Calculated properties

(100)-oriented Co4Ni5 surface (space group I4/mmm), 7.4 Å film | PBEsol+DMFT | electronic heat capacity coefficient γ 237.15 mJ/(mol K²)